First-principles data

With HSE06 with spin-orbit coupling, we obtain for Hg2PoTe (space group P2/m) a HSE06 band gap including spin–orbit coupling of 0.04 eV, an E<sub>inv</sub> (HSE06, negative for inverted bands) of 0.29 eV and a HSE06 topological band gap of 0.00 eV.